| crystal | symmetry | case | method | remark | result |
|---|---|---|---|---|---|
| rhombohedral Ba<sub>6</sub>SnNb<sub>4</sub>O<sub>18</sub> | R-3m | Sn-site vacancy (V<sub>Sn</sub>) | r2SCAN with HSE06 band edges | - | E(+/2+) - E<sub>VBM</sub> 0.74 eV; E<sub>CBM</sub> - E(+/2+) 4.02 eV; E(4-/+) - E<sub>VBM</sub> 1.25 eV; E<sub>CBM</sub> - E(4-/+) 3.52 eV |
| CsMgH3 | R-3m | Sc on Mg's site, site 6c at 0 0 0.38 | r2SCAN with HSE06 band edges | - | E(0/+) - E<sub>VBM</sub> 2.80 eV; donor ionization energy (0/+) 0.88 eV |
| orthorhombic Sr<sub>2</sub>GeO<sub>4</sub> | Fddd | Sr interstitial (Sr<sub>i</sub>) | HSE06 hybrid DFT | further charges may be stable | E(+/2+) - E<sub>VBM</sub> 4.60 eV; E<sub>CBM</sub> - E(+/2+) 0.63 eV |
| NaBH4 | P42/nmc | interstitial Li | HSE06 hybrid DFT | further charges may be stable | E(0/+) - E<sub>VBM</sub> 6.35 eV; donor ionization energy (0/+) 1.27 eV |
| orthorhombic BaAgP<sub>3</sub>O<sub>9</sub> | P2<sub>1</sub>2<sub>1</sub>2<sub>1</sub> | Ba-on-Ag antisite (Ba<sub>Ag</sub>) | r2SCAN with HSE06 band edges | - | E(-/+) - E<sub>VBM</sub> 3.68 eV |
| triclinic C<sub>22</sub>H<sub>24</sub>N<sub>4</sub>O<sub>4</sub>Zn | P-1 | H-site vacancy (V<sub>H</sub>), on the 2i (0.35, 0.5, 0.93) site | DD-RSH-CAM | - | E(0/+) - E<sub>VBM</sub> 3.26 eV; donor ionization energy (0/+) 1.30 eV; acceptor ionization energy (-/0) 3.66 eV; E<sub>CBM</sub> - E(-/0) 0.90 eV |
| monoclinic CaB<sub>5</sub>O<sub>8</sub>(OH)·H<sub>2</sub>O | P2<sub>1</sub>/c | Li substituting for Ca (Li<sub>Ca</sub>) | DD-RSH-CAM | further charges may be stable | acceptor ionization energy (-/0) 2.94 eV; E<sub>CBM</sub> - E(-/0) 7.20 eV |
| monoclinic ordered In<sub>0.125</sub>Ga<sub>0.875</sub>N | Cm | Ga interstitial (Ga<sub>i</sub>) | r2SCAN with HSE06 band edges | - | E(2+/3+) - E<sub>VBM</sub> 2.10 eV; E<sub>CBM</sub> - E(2+/3+) 0.59 eV |
| ordered Hf<sub>0.5</sub>Zr<sub>0.5</sub>O<sub>2</sub> | Pc | pair made of La substituting for Zr and Sc substituting for Hf (La<sub>Zr</sub>–Sc<sub>Hf</sub>), ordered alloy phase | r2SCAN meta-GGA | the host may rearrange around La_Zr–Sc_Hf(+2); the host may rearrange around La_Zr–Sc_Hf(+1) | E(+/2+) - E<sub>VBM</sub> -0.21 eV |
| orthorhombic AgIn<sub>2</sub>SbTe<sub>2</sub> | Cmc2<sub>1</sub> | Sr substituting for Ag (Sr<sub>Ag</sub>) | r2SCAN+rVV10 with HSE06 band edges | - | E(0/+) - E<sub>VBM</sub> 0.47 eV; donor ionization energy (0/+) 0.01 eV |
| cubic Ca<sub>3</sub>AsCl<sub>3</sub> | Pm-3m | As interstitial (As<sub>i</sub>) | HSE06 hybrid DFT | - | E(-/+) - E<sub>VBM</sub> 0.61 eV; E<sub>CBM</sub> - E(-/+) 2.12 eV; E(2-/-) - E<sub>VBM</sub> 2.12 eV; E<sub>CBM</sub> - E(2-/-) 0.61 eV; E(3-/2-) - E<sub>VBM</sub> 2.25 eV; E<sub>CBM</sub> - E(3-/2-) 0.48 eV |
| InSbO4 | P21/c | O vacancy, site 4e at 0.17 0.17 0.37 | DD-RSH-CAM | further charges may be stable | E(0/2+) - E<sub>VBM</sub> 3.06 eV; E<sub>CBM</sub> - E(0/2+) 0.96 eV |
| chalcopyrite BeSiAs<sub>2</sub> | - | H in an interstitial position (H<sub>i</sub>) | HSE06 hybrid DFT | - | E(-/+) - E<sub>VBM</sub> 0.90 eV; E<sub>CBM</sub> - E(-/+) 0.76 eV |
| bixbyite In2O3 | Ia-3 | C on O's site next to Mo on In's site | HSE06 hybrid DFT | a level of C_O–Mo_In may be missing; at or just beyond a band edge in HSE06 | E(0/+) - E<sub>VBM</sub> 2.88 eV; donor ionization energy (0/+) -0.28 eV |
| monoclinic LaVO<sub>4</sub> | P2<sub>1</sub>/c | O-site vacancy (v<sub>O</sub>), atomic position 4e: 0.39, 0.22, 0.12 | DD-RSH-CAM | further charges may be stable | E(+/2+) - E<sub>VBM</sub> 3.39 eV; E<sub>CBM</sub> - E(+/2+) 3.30 eV; E(0/+) - E<sub>VBM</sub> 6.14 eV; donor ionization energy (0/+) 0.54 eV |
| monoclinic Cu<sub>2</sub>CdGeTe<sub>2</sub>Se<sub>2</sub> | C2 | Cu-site vacancy (V<sub>Cu</sub>) | r2SCAN+rVV10 with HSE06 band edges | - | acceptor ionization energy (-/0) 0.04 eV; E<sub>CBM</sub> - E(-/0) 0.75 eV |
| triclinic Bi<sub>3</sub>TaO<sub>7</sub> | P-1 | H in an interstitial position (H<sub>i</sub>) | DD-RSH-CAM | further charges may be stable | E(-/+) - E<sub>VBM</sub> 3.27 eV; E<sub>CBM</sub> - E(-/+) 1.04 eV |
| monoclinic BaWTeO<sub>5</sub>F<sub>2</sub> | P2<sub>1</sub>/c | O-site vacancy (V<sub>O</sub>), atomic position 4e: 0.29, 0.51, 0.41 | r2SCAN with HSE06 band edges | further charges may be stable | E(0/2+) - E<sub>VBM</sub> 2.56 eV; E<sub>CBM</sub> - E(0/2+) 1.97 eV |
| zinc-blende ZnS | F-43m | vacancy of S next to a vacancy of S | r2SCAN meta-GGA | - | E(2+/4+) - E<sub>VBM</sub> 0.16 eV; E(0/2+) - E<sub>VBM</sub> 1.18 eV; E(2-/0) - E<sub>VBM</sub> 2.32 eV |
| orthorhombic Hf<sub>2</sub>N<sub>2</sub>S | Immm | Mn substituting for Hf (Mn<sub>Hf</sub>) | r2SCAN with HSE06 band edges | further charges may be stable | acceptor ionization energy (-/0) 0.60 eV; E<sub>CBM</sub> - E(-/0) 2.60 eV; E(2-/-) - E<sub>VBM</sub> 1.98 eV; E<sub>CBM</sub> - E(2-/-) 1.22 eV |
| tetragonal AgCd<sub>2</sub>InSe<sub>4</sub> | I-42m | Ag-site vacancy (V<sub>Ag</sub>) | HSE06 hybrid DFT | - | acceptor ionization energy (-/0) 0.07 eV; E<sub>CBM</sub> - E(-/0) 1.13 eV |
| MgZnSe2 | Cm | Zn vacancy, site 2a at 0.75 0 0.25 | r2SCAN+rVV10 with HSE06 band edges | - | E(2-/-) - E<sub>VBM</sub> 1.60 eV; E<sub>CBM</sub> - E(2-/-) 1.39 eV |
| orthorhombic Mg<sub>2</sub>AsN<sub>3</sub> | Cmc2<sub>1</sub> | Mo substituting for As (Mo<sub>As</sub>) | HSE06 hybrid DFT | - | E(0/+) - E<sub>VBM</sub> 2.20 eV; donor ionization energy (0/+) 1.91 eV; acceptor ionization energy (-/0) 3.79 eV; E<sub>CBM</sub> - E(-/0) 0.31 eV |
| BaSr3O4 | Cmmm | Li on Sr's site, site 4f at 0.25 0.25 0.5 | r2SCAN with HSE06 band edges | - | acceptor ionization energy (-/0) 0.71 eV; E<sub>CBM</sub> - E(-/0) 3.46 eV |
| Cu₂CdGeSeS₃ | Cm | Ge monovacancy | r2SCAN with HSE06 band edges | - | E(+/2+) - E<sub>VBM</sub> 0.47 eV; E<sub>CBM</sub> - E(+/2+) 0.94 eV |
| orthorhombic Sr<sub>3</sub>AlAs<sub>3</sub> | Cmce | H in an interstitial position (H<sub>i</sub>) | HSE06 hybrid DFT | - | E(-/+) - E<sub>VBM</sub> 1.09 eV; E<sub>CBM</sub> - E(-/+) 0.49 eV |
| orthorhombic Ga<sub>2</sub>Al<sub>2</sub>As<sub>2</sub>O<sub>9</sub> | Pbam | Er substituting for As (Er<sub>As</sub>) | r2SCAN with HSE06 band edges | 4f levels left out | E(0/+) - E<sub>VBM</sub> 0.88 eV; donor ionization energy (0/+) 4.12 eV; E(2-/0) - E<sub>VBM</sub> 4.26 eV; E<sub>CBM</sub> - E(2-/0) 0.74 eV |
| rhombohedral Ba<sub>4</sub>Nb<sub>2</sub>TeO<sub>12</sub> | R3m | Te-site vacancy (V<sub>Te</sub>) | HSE06 hybrid DFT | - | E(2-/-) - E<sub>VBM</sub> 2.54 eV; E<sub>CBM</sub> - E(2-/-) 1.89 eV; E(4-/2-) - E<sub>VBM</sub> 3.10 eV; E<sub>CBM</sub> - E(4-/2-) 1.33 eV; E(6-/4-) - E<sub>VBM</sub> 3.35 eV; E<sub>CBM</sub> - E(6-/4-) 1.09 eV |
| orthorhombic Ag<sub>2</sub>BiSbSe<sub>4</sub> | Imma | Ag-site vacancy (V<sub>Ag</sub>), 4a (0, 0, 0) | r2SCAN with HSE06 band edges | - | acceptor ionization energy (-/0) 0.00 eV; E<sub>CBM</sub> - E(-/0) 0.66 eV |
| Ag2VO2(AsO4) | P-1 | Si on As's site | HSE06 hybrid DFT | - | acceptor ionization energy (-/0) 0.52 eV; E<sub>CBM</sub> - E(-/0) 2.38 eV |
| hexagonal La2O3 | P-3m1 | Sr on La's site next to a vacancy of La | PBE0 | the host may rearrange around Sr_La–v_La(0); the host may rearrange around Sr_La–v_La(-2) | E(2-/0) - E<sub>VBM</sub> 1.66 eV |
| B1 PbS | - | Ru in an interstitial position (Ru<sub>i</sub>) | r2SCAN+rVV10 with HSE06 band edges | further charges may be stable | E(2+/3+) - E<sub>VBM</sub> 0.23 eV; E<sub>CBM</sub> - E(2+/3+) 0.57 eV; E(+/2+) - E<sub>VBM</sub> 0.46 eV; E<sub>CBM</sub> - E(+/2+) 0.35 eV |